Computed values

- Zn2GeSe4 (P-42m): r2SCAN+rVV10 large hole polaron binding energy 25.3 meV, mode-averaged longitudinal polar-optical phonon energy 27 meV, ε_static (polaron model input) 10.2